At the r²SCAN level, N1 O1 Sb1 in #9 shows a cell volume (Z = 4) of 242.9 Å³.